NiCoP2O8 (No. 11) / r2SCAN+U / Pugh's ductility index (B/G): 1.24 / longitudinal sound velocity v_L: 6.06 km/s / sound velocity v_T (shear mode): 3.78 km/s / mean acoustic wave velocity: 4.16 km/s / Debye temperature T_D: 561 K / theoretical minimum κ_L: 1.6 W/mK
boron iodide (No. 176) / r2SCAN+rVV10 / Pugh's ductility index (B/G): 1.44 / longitudinal sound velocity v_L: 1.92 km/s / sound velocity v_T (shear mode): 1.15 km/s / mean acoustic wave velocity: 1.27 km/s / Debye temperature T_D: 113 K / theoretical minimum κ_L: 0.21 W/mK
CaInB2O6 (No. 148) / DFT (r2SCAN) (remark: metallic, and in good metals electrons carry most of the heat) / Pugh's ductility index (B/G): 2.39 / longitudinal sound velocity v_L: 6.66 km/s / sound velocity v_T (shear mode): 3.45 km/s / mean acoustic wave velocity: 3.86 km/s / Debye temperature T_D: 509 K / theoretical minimum κ_L: 1.5 W/mK
Cr3AlMn2S8 (No. 166) / DFT (r2SCAN) / Pugh's ductility index (B/G): 2.31 / longitudinal sound velocity v_L: 6.31 km/s / sound velocity v_T (shear mode): 3.30 km/s / mean acoustic wave velocity: 3.69 km/s / Debye temperature T_D: 416 K / theoretical minimum κ_L: 1.0 W/mK